Simulation summary

Tl3WBr8 in Cmc21 by r2SCAN+U+rVV10 → total magnetic moment per atom 0.08 μB per atom
tetragonal Ta2Fe6C in I4/mmm by r²SCAN → total magnetic moment per atom 1.56 μB per atom
trigonal copper barium tin sulfide in P3121 by r2SCANh → total magnetic moment per atom 0.00 μB per atom
Bi-2201 (Sr2Bi2CuO6) in Cccm by r2SCAN+U+rVV10 → total magnetic moment per atom 0.00 μB per atom
RbUPuO6 in C2/m by r²SCAN → total magnetic moment per atom 0.33 μB per atom
orthorhombic Mn2GeO6 in Pmma by r²SCAN → total magnetic moment per atom 0.00 μB per atom
Lu3Mg2MnS8 in R-3m by r²SCAN → total magnetic moment per atom 0.29 μB per atom
tetragonal Fe4Cu5 in I4/mmm by r²SCAN → total magnetic moment per atom 1.28 μB per atom
SrZrO3 in P63/mmc by r²SCAN → total magnetic moment per atom 0.00 μB per atom
ScTiSb in P4/nmm by r²SCAN → total magnetic moment per atom 0.00 μB per atom
tetragonal V7Au in I4/mmm by r²SCAN → total magnetic moment per atom 0.00 μB per atom
cubic Zr3GaC4 in Pm-3m by r²SCAN → total magnetic moment per atom 0.00 μB per atom